Computed values

[r2SCAN] silver gold indium antimonide (Ag₅AuIn₄Sb₄) [P1̄] (remark: doubtful: a label or description may not fit the structure that was computed): formation energy referenced to the C2/m phases of Au₃In₂Sb₂ and Ag₃In₂Sb₂ = -2.866 meV/atom